Computed values

[LDA (VWN)] rubidium calcium chloride RbCa2Cl5 (Immm, #71), at 3 GPa: computed E_gap = 4.37 eV
[DFT (r2SCAN)] calcium manganese aluminum silicide Ca3MnAl3Si2 (P-62m, #189): average partial charge on calcium by Bader partitioning = 1.31 e, average partial charge on manganese by Bader partitioning = -0.82 e, average partial charge on aluminum by Bader partitioning = 0.40 e, average partial charge on silicon by Bader partitioning = -2.16 e
[r2SCAN+D4] La6SbBi5(010) slab (C2/m, #12), 20.8 Å film: E_vac − E_F = 3.58 eV
[DFT (PBEsol)] Rb2AgRhCl6 (P-3m1): compression modulus = 12 GPa